Simulation summary

CdBa₂Se₂F₂ in P4̄m2
functional: SevenNet-0+D3(BJ) (machine-learned potential)
bulk modulus K: 45 GPa